At the DFT-PBEsol level, Hf2Zr3MoN6 (space group P-62m) shows an atomic volume of 11 Å3/atom.
According to r2SCAN+D3(BJ), Pt3ZrTeSe7 (space group P3m1) has an atomic volume of 23 Å3/atom.